First-principles data

Calculations on ZrTiGaC (space group Pm) (2 + 2 superlattice) with r2SCAN yield a density of 5.978 g/cm^3, an avg. NN distance rNN of 2.347 Å, a length of lattice vector a of 7.859 Å, a b-axis lattice constant of 3.191 Å, a lattice parameter c of 10.14 Å and a conventional unit cell angle β of 105.2 degrees.